1. U3O8(OH)2 (space group P-1): DFT-r2SCAN E_above_hull 0.0 meV atom⁻¹, cohesive energy (E_coh) 6.10 eV/atom, crystallographic density Dx 6.72 g/cc, ΔEf with SOC -2.830 eV/atom
2. CoPO4 (cobalt(III) phosphate) (space group I-4): r2SCAN+U E_above_hull 63 meV atom⁻¹, crystallographic density Dx 2.78 g/cc
3. SrAgSb (space group P21/m): r2SCAN+rVV10 E_above_hull 44 meV atom⁻¹, cohesive energy (E_coh) 3.46 eV/atom, crystallographic density Dx 6.53 g/cc, ΔEf with SOC -0.825 eV/atom
4. CsBiSnSe4 (space group P21/m): r2SCAN+rVV10 E_above_hull 36 meV atom⁻¹, cohesive energy (E_coh) 3.22 eV/atom, crystallographic density Dx 5.50 g/cc, ΔEf with SOC -0.662 eV/atom
5. Sc2SrSe4 (space group Cmcm): r2SCAN+rVV10 E_above_hull 29 meV atom⁻¹, cohesive energy (E_coh) 5.12 eV/atom, crystallographic density Dx 4.78 g/cc
6. FrMnCmSe3 (space group Cmcm): r2SCAN+rVV10 E_above_hull 0.0 meV atom⁻¹, crystallographic density Dx 6.63 g/cc, net magnetic moment 0.00 μB per formula unit, ΔEf with SOC -1.594 eV/atom
7. Bi3AcS6 (space group P2_1/m): r2SCAN+rVV10 E_above_hull 0.0 meV atom⁻¹, cohesive energy (E_coh) 3.98 eV/atom, crystallographic density Dx 6.53 g/cc, ΔEf with SOC -0.886 eV/atom
8. Mn3K2Cl8 (space group R-3m): r2SCAN+U+rVV10 E_above_hull 29 meV atom⁻¹, crystallographic density Dx 2.52 g/cc
9. PaCd2TlO6 (space group R3): DFT-r2SCAN E_above_hull 58 meV atom⁻¹, cohesive energy (E_coh) 4.78 eV/atom, crystallographic density Dx 8.70 g/cc, ΔEf with SOC -2.013 eV/atom
10. Tl2ZrP2O8 (space group P-3): DFT-r2SCAN E_above_hull 16 meV atom⁻¹, cohesive energy (E_coh) 5.49 eV/atom, crystallographic density Dx 5.19 g/cc, ΔEf with SOC -2.438 eV/atom
11. RbZnH2Se2O6Cl (space group P2/c): DFT-r2SCAN E_above_hull 0.0 meV atom⁻¹, cohesive energy (E_coh) 3.56 eV/atom, crystallographic density Dx 3.55 g/cc
12. ZrTi2Pt4Sb4 (space group I-42m): DFT-r2SCAN E_above_hull 11 meV atom⁻¹, cohesive energy (E_coh) 5.27 eV/atom, crystallographic density Dx 9.98 g/cc, ΔEf with SOC -0.898 eV/atom
13. AuAgF6 (space group P312): DFT-r2SCAN E_above_hull 0.0 meV atom⁻¹, cohesive energy (E_coh) 2.64 eV/atom, crystallographic density Dx 5.92 g/cc, ΔEf with SOC -1.229 eV/atom
14. C8H18Cu2I2N2 (space group P2_1/c): r2SCAN+rVV10 E_above_hull 133 meV atom⁻¹, cohesive energy (E_coh) 4.04 eV/atom, crystallographic density Dx 2.57 g/cc, ΔEf with SOC -0.153 eV/atom
15. ZnSr2S3 (space group Pnma): DFT-r2SCAN E_above_hull 36 meV atom⁻¹, cohesive energy (E_coh) 4.25 eV/atom, crystallographic density Dx 3.94 g/cc
16. RuZnSr2O5 (space group Cmc2_1): DFT-r2SCAN E_above_hull 63 meV atom⁻¹, cohesive energy (E_coh) 4.97 eV/atom, crystallographic density Dx 5.94 g/cc